DFT results

Crystal & Symmetry & System & Functional & Remark & Result \\
\hline
monoclinic K$_3$TmP$_2$O$_8$ & P2$_1$/m, #11 & at T = 300 K & DFT-r2SCAN & - & lattice contribution to the thermal conductivity 1.3 W/m·K; κ$_L$ (isotopically pure) 1.3 W/m·K; lattice thermal conductivity at a crystallite size of 100 nm 1.2 W/m·K; lattice thermal diffusivity α$_L$ 0.60 mm²/s; volumetric heat capacity at constant volume 2.20 MJ/(m³ K) \\
cubic CuYCaSi & F$\bar{4}$3m, #216 & - & HSEsol & - & electronic DOS in a window of about ±0.2 eV centered on the Fermi energy 0.354 states/eV per atom; Fermi-surface average of v$_F$ 5.199 10⁵ m/s; Voigt–Reuss–Hill shear modulus 42.38 GPa; Hill Young's modulus E$_H$ 104.8 GPa; C11 112.4 GPa; C12 43.32 GPa \\
a-In$_{40}$O$_{60}$ (at.%) & - & indium-site silver (AgIn) & DFT-HSE06 & this method missed its lab check; a learned potential made the glass; often inside a band & site-to-site standard deviation of the vertical transition level (0 → +1) relative to the valence band maximum 0.09 eV; site-to-site standard deviation of the vertical transition level (0 → -1) relative to the valence band maximum 0.24 eV; site-to-site standard deviation of the vertical transition level (-1 → -2) relative to the valence band maximum 0.19 eV \\
monoclinic Al$_2$MgSeS$_3$ & Cm, #8 & - & DFT (LDA) & - & E$_{form}$ -1.2 eV per atom \\
monoclinic Al$_2$Si$_2$O$_7$ & C2/m, #12 & - & DFT-r2SCAN & - & electron effective mass at 8° from the normal to the bc plane 0.41 m₀; m$_e$* along b 0.44 m₀; m$_e$* (8° from [001]) 0.46 m₀ \\
monoclinic SnAcCsS$_3$ & P2$_1$/m, #11 & - & r2SCAN+rVV10 & - & average volume per atom 36 Å³ per atom \\
tetragonal Ga$_4$NAs$_2$Sb & I$\bar{4}$2m, #121 & - & DFT-HSE06 & - & lowest ω$_{opt}$(Γ) (< 0 if imaginary) 84.26 cm^-1 \\
Cs2Ag2SrBr6 & C2/m & - & r2SCAN+rVV10 & - & effective mass of electrons 0.40 m₀ \\
orthorhombic InSr$_3$As$_3$ & Cmce, #64 & - & DFT-r2SCAN & - & E$_{form}$ -1.2 eV per atom \\
tetragonal Al$_2$Ir$_2$Ba & P4/nmm, #129 & - & DFT-r2SCAN & - & Bader partial charge averaged over Ba sites 1.24 e; Bader partial charge averaged over Ir sites -2.46 e; Bader partial charge averaged over Al sites 1.84 e \\
hexagonal AlInO$_3$ & P6$_3$/mmc, #194 & at T = 300 K & DFT-r2SCAN & - & single-grain lattice thermal conductivity κ$_l$ (a axis, 100 nm grain) 16 W/m·K; b-axis lattice thermal conductivity of a single 100 nm grain 16 W/m·K; c-axis lattice thermal conductivity of a single 100 nm grain 12 W/m·K \\
orthorhombic GaEr$_3$S$_6$ & Cmc2$_1$, #36 & - & DFT-HSE06 & 4f moments left out & net spin moment 0.0 Bohr magnetons per atom \\
triclinic GaPSe$_2$S$_2$ & P1, #1 & at T = 300 K & r2SCAN+rVV10 & - & cubic anharmonicity of the forces at classical thermal amplitudes as a percentage of the harmonic term 16; percentage contribution of four-phonon processes to the scattering of heat-carrying phonons 10; tunnelling contribution as a percentage of thermal conductivity 1 \\
orthorhombic Pd$_3$Sc$_2$Si$_4$ & Cmce, #64 & - & DFT-r2SCAN & - & average volume per atom 16 Å³ per atom \\
hexagonal Ga$_2$CoTi$_6$ & P$\bar{6}$2m, #189 & - & DFT-r2SCAN & - & bulk modulus 127 GPa \\
Ca2Ag3AuIn2 & P-4m2 & - & DFT-PBEsol & - & calculated bandgap energy 0.0 eV \\